Simulation summary

[r²SCAN+U+rVV10 shifted to the HSE06 gap] RbLiMoCl6 [C2]: n(0) = 1.84, ion-clamped dielectric constant = 3.39, optical constant n at 589 nm = 1.89, zero-frequency electronic birefringence Δn(0) = 0.095, birefringence (λ = 589 nm) = 0.149, photon energy hν at the 1 per micron onset of direct absorption = 1.67 eV